When Ge2VF8 [P-1] is calculated with r2SCAN+U+rVV10, the rate of change of the band gap with pressure is -218 meV/GPa, the calculated slope of Eg versus the natural logarithm of volume is 2.75 eV, the calculated volume deformation potential of the minimum direct band gap is 2.72 eV, the d(log moment)/d(log volume) is 0.01 and the B is 12.6 GPa. When CuMg2InS4 [I-42m] is calculated with r2SCAN meta-GGA, the rate of change of the band gap with pressure is 60.5 meV/GPa, the calculated slope of Eg versus the natural logarithm of volume is -3.97 eV, the calculated volume deformation potential of the minimum direct band gap is -3.97 eV and the B is 65.6 GPa. When Li4Ge3SiO10 [P1] is calculated with r2SCAN meta-GGA, the rate of change of the band gap with pressure is 36.7 meV/GPa, the calculated slope of Eg versus the natural logarithm of volume is -2.11 eV, the calculated volume deformation potential of the minimum direct band gap is -2.11 eV and the B is 57.3 GPa. When NaGa(SeO3)2 [Pnma] is calculated with r2SCAN meta-GGA, the rate of change of the band gap with pressure is 36.8 meV/GPa, the calculated slope of Eg versus the natural logarithm of volume is -2.12 eV, the calculated volume deformation potential of the minimum direct band gap is -2.10 eV and the B is 57.5 GPa. When SrGa2Ge2O8 [P21/c] is calculated with r2SCAN meta-GGA, the rate of change of the band gap with pressure is 20.2 meV/GPa, the calculated slope of Eg versus the natural logarithm of volume is -1.40 eV, the calculated volume deformation potential of the minimum direct band gap is -1.40 eV and the B is 69.1 GPa. We ran r2SCAN+rVV10 on Sr5SnTe6 [C2/m] and found that its rate of change of the band gap with pressure is -91.3 meV/GPa, its calculated slope of Eg versus the natural logarithm of volume is 3.46 eV, its calculated volume deformation potential of the minimum direct band gap is 3.14 eV and its B is 37.8 GPa. We ran r2SCAN+U+rVV10 on K3NaFeCl6 [C2/c] and found that its rate of change of the band gap with pressure is -18.3 meV/GPa, its calculated slope of Eg versus the natural logarithm of volume is 0.44 eV, its calculated volume deformation potential of the minimum direct band gap is 0.38 eV, its d(log moment)/d(log volume) is 0.00 and its B is 24.0 GPa. When LaAlTe2 [Pm] is calculated with r2SCAN+rVV10, the rate of change of the band gap with pressure is -15.7 meV/GPa, the calculated slope of Eg versus the natural logarithm of volume is 0.82 eV, the calculated volume deformation potential of the minimum direct band gap is 1.82 eV and the B is 52.5 GPa.